DFT results

Crystal; Symmetry; System; Theory; Remark; Result
CdNpO8Pa2; I-4m2, no. 119; -; r2SCAN shifted to the HSE06 gap; -; "refractive index at long wavelengths 2.18; electronic permittivity 4.74; refractive index at 589 nm 2.23; birefringence at long wavelengths 0.003; birefringence at 589 nm 0.003; Abbe number 30"
Ag2AlCuTe4; I-4, no. 82; -; r2SCAN+rVV10; -; "elastic constant (C11) 56.3 GPa; elastic constant (C12) 55.2 GPa; elastic constant (C13) 50.0 GPa; elastic constant (C33) 57.0 GPa; elastic constant (C44) 8.9 GPa; elastic constant (C66) 14.6 GPa"
In2OSc6; Fm-3m, no. 225; -; DFT-r2SCAN; -; bulk modulus 82 GPa
Ca4O10Sn3; I4/mmm, no. 139; -; DFT-PBEsol; -; formation energy -2.30 eV/atom
Zr2AsP; R3m; -; DFT-r2SCAN; -; "unscreened plasma energy of free electrons 1.58 eV; least unscreened plasma energy over polarisations 1.07 eV; lowest plasmon 18.69 eV; sunlight absorbed by an opaque piece 47 %; daylight through a 10 nm film 24 %; width of hyperbolic range 0.00 eV"
Pd2YZn; Pmmn, no. 59; -; DFT-r2SCAN; -; "unscreened plasma energy of free electrons 5.18 eV; least unscreened plasma energy over polarisations 4.19 eV; lowest plasmon 12.22 eV; plasmonic quality −ε1/ε2 at 633 nm 0.43; sunlight absorbed by an opaque piece 37 %; daylight through a 10 nm film 37 %"
AlInP2; Pmm2, no. 25; -; DFT-r2SCAN; -; "shear modulus (Hill average) 42.17 GPa; Young's modulus (Hill average) 107.5 GPa; Poisson's ratio (Hill average) 0.275; Vickers hardness (empirical estimate) 6.368 GPa; longitudinal speed of sound in a polycrystal 6.065 km/s"
CsLi2TeCl; I4mm; -; DFT-PBEsol; -; formation energy -1.38 eV/atom
Ag4Ga2Mg; I4/mmm, no. 139; -; DFT-r2SCAN; -; "reflectance (450 nm) 81 %; reflectance (550 nm) 82 %; reflectance (633 nm) 80 %; reflectance (650 nm) 81 %"
hexagonal BN(0001) with a Li3As(0001) overlayer; -; -; r2SCAN+rVV10; -; "work of separation 0.350 J/m²; shortest distance across 2.46 Å; interface dipole 0.499 eV"
In3Sc2Se6Y; C2/m, no. 12; p-type transport; r2SCAN with spin–orbit coupling; The undoped crystal's own electrons and holes change the coefficient by 10 μV/K or more up to 10¹⁸ per cm³ at 600 K and up to 10¹⁹ at 900 K, and the second set's often at heavier doping and lower temperature too. Those values hang on the gap, and on giving electrons and holes the same relaxation time. r2SCAN usually makes a gap too narrow; "Seebeck coefficient at 300 K (doping 1e+18 per cm³) 317 μV/K; Seebeck coefficient at 300 K (doping 1e+19 per cm³) 139 μV/K; Seebeck coefficient at 300 K (doping 1e+20 per cm³) 39 μV/K"
Al5Mn4; C2/m, no. 12; (010) surface; DFT-r2SCAN; -; work function 4.47 eV
CaCu2S2; P-3m1, no. 164; S self-interstitial (S_{i}); r2SCAN with HSE06 band edges; further charges may be stable; "transition level above valence band (0/-2) 1.80 eV; transition level below conduction band (0/-2) 0.62 eV"
AlAs2In3Sb2; Pmm2, no. 25; Si at the As position (Si_{As}) (next to 4 In), 1 in every 8 substituted; PET-MAD-S 1.6+D3(BJ) (machine-learned potential); -; substitution energy 1.36 eV
AgLaSn; P63mc, no. 186; -; DFT-r2SCAN; -; "field gradient Vzz (Sn) 3.09 ×10²¹ V/m²; field gradient's asymmetry (Sn) 0.00"
MgAl2C2(0001) with a Cr2O3(0001) overlayer; -; -; r2SCAN+rVV10; -; "work of separation 1.45 J/m²; shortest distance across 1.95 Å; interface dipole -0.53 eV"